LDA predicts that In3As2Sb [I-4m2, No. 119] has a unit cell volume (12 atoms) of 350.6 Å³.
PBEsol predicts that SnSiO4 [P6_3, No. 173] has a unit cell volume of 230.8 Å³ and a number of formula units Z of 2.
r²SCAN predicts that K3HgF7 [Cm, No. 8] has a unit cell volume (22 atoms) of 382.1 Å³ and a volume per atom of 17.37 Å³.
r²SCAN gives CaY7Si3O16(AsO4) [P1, No. 1] a unit cell volume of 439.4 Å³, a number of formula units Z of 1 and a volume per atom of 13.73 Å³.